Computed values

LaAl$_2$ (P4/nmm) was studied in a learned potential, which relaxed it where DFT didn't, where its volume of the structure optimised with an ML potential alone equals 23.97 Å³ per atom, its ML-potential formation energy at its own relaxed geometry equals -0.441 eV per atom and its ΔE$_{hull}$ from MLFF-only structural relaxation equals 97 meV atom⁻¹.

Within a learned potential, which relaxed it where DFT didn't, Hf$_3$Ru$_3$Si$_2$B (P$\bar{6}$2m) is found to have a volume of the structure optimised with an ML potential alone of 14.55 Å³ per atom, a ML-potential formation energy at its own relaxed geometry of -0.880 eV per atom and a ΔE$_{hull}$ from MLFF-only structural relaxation of 65 meV atom⁻¹.

CsPt3Pb (I4/mmm) was studied in a learned potential, which relaxed it where DFT didn't, where its volume of the structure optimised with an ML potential alone equals 26.89 Å³ per atom, its ML-potential formation energy at its own relaxed geometry equals -0.074 eV per atom and its ΔE$_{hull}$ from MLFF-only structural relaxation equals 66 meV atom⁻¹.

Within a learned potential, which relaxed it where DFT didn't, ZrIn3SiP (P4/nmm) is found to have a volume of the structure optimised with an ML potential alone of 21.31 Å³ per atom, a ML-potential formation energy at its own relaxed geometry of -0.409 eV per atom and a ΔE$_{hull}$ from MLFF-only structural relaxation of 100 meV atom⁻¹.

Within the learned potential PET-OMATPES, at its own relaxed structure and not DFT's, Zr$_8$Fe$_2$Al$_7$Sn$_2$ (Amm2) is found to have a volume of the structure optimised with an ML potential alone of 18.58 Å³ per atom, a ML-potential formation energy at its own relaxed geometry of -0.454 eV per atom and a ΔE$_{hull}$ from MLFF-only structural relaxation of 110 meV atom⁻¹.

KPbSb (P6$_3$mc) was studied in the learned potential PET-MAD, at its own relaxed structure and not DFT's, where its volume of the structure optimised with an ML potential alone equals 38.08 Å³ per atom, its ML-potential formation energy at its own relaxed geometry equals -0.472 eV per atom and its ΔE$_{hull}$ from MLFF-only structural relaxation equals -78 meV atom⁻¹.

Within a learned potential, which relaxed it where DFT didn't, Pd3Sn4 (I-43d) is found to have a volume of the structure optimised with an ML potential alone of 19.80 Å³ per atom, a ML-potential formation energy at its own relaxed geometry of -0.310 eV per atom and a ΔE$_{hull}$ from MLFF-only structural relaxation of 218 meV atom⁻¹.

NbSb (P6/mmm) was studied in a learned potential, which relaxed it where DFT didn't, where its volume of the structure optimised with an ML potential alone equals 22.43 Å³ per atom, its ML-potential formation energy at its own relaxed geometry equals -0.201 eV per atom and its ΔE$_{hull}$ from MLFF-only structural relaxation equals 184 meV atom⁻¹.

Mo$_2$CoP$_3$ (R$\bar{3}$m) was studied in a learned potential, which relaxed it where DFT didn't, where its volume of the structure optimised with an ML potential alone equals 13.58 Å³ per atom, its ML-potential formation energy at its own relaxed geometry equals -0.493 eV per atom and its ΔE$_{hull}$ from MLFF-only structural relaxation equals 160 meV atom⁻¹.

NaCaN (F$\bar{4}$3m) was studied in a learned potential, which relaxed it where DFT didn't, where its volume of the structure optimised with an ML potential alone equals 16.35 Å³ per atom, its ML-potential formation energy at its own relaxed geometry equals -0.376 eV per atom and its ΔE$_{hull}$ from MLFF-only structural relaxation equals 101 meV atom⁻¹.

HfSnN$_2$ (P$\bar{3}$m1) was studied in a learned potential, which relaxed it where DFT didn't, where its volume of the structure optimised with an ML potential alone equals 15.23 Å³ per atom, its ML-potential formation energy at its own relaxed geometry equals -0.827 eV per atom and its ΔE$_{hull}$ from MLFF-only structural relaxation equals 223 meV atom⁻¹.